At the MACE-MPA-0 (machine-learned potential) level, C14 Mn<sub>2</sub>Ta shows a cell volume V (Z = 4) of 156.5 Å³.

According to PBE, CdHg<sub>4</sub>Sr<sub>2</sub>Tl (R-3m) has a unit cell volume (hexagonal axes, 24 atoms) of 682.6 Å³.

According to PET-OMat-S (machine-learned potential), CsP<sub>2</sub>RbZn<sub>2</sub> (P-3m1) has a unit-cell volume of 168.6 Å³ and a number of formula units Z of 1.

At the HSE06+D3 level, rhombohedral S<sub>2</sub>W shows a conventional cell volume (hexagonal axes, Z = 3) of 162.1 Å³.

At the r2SCAN level, NbVAs (P-62m) shows a cell volume (Z = 3) of 136.0 Å³ and a volume per atom of 15.11 Å³.

According to r²SCAN+rVV10, CsO<sub>2</sub>Rb<sub>3</sub> (Pn-3m) has a cell volume V of 315.2 Å³ and a number of formula units Z of 2.

According to r2SCAN, Na2TiMoO6 (R3) has a cell volume V (hexagonal axes) of 338.4 Å³, a number of atoms in the cell of 30 and a volume per atom of 11.28 Å³.

According to MACE-MPA-0 (machine-learned potential), SiSn<sub>3</sub>Sr<sub>4</sub> (Pmm2) has a cell volume of 265.1 Å³ and a number of formula units Z of 1.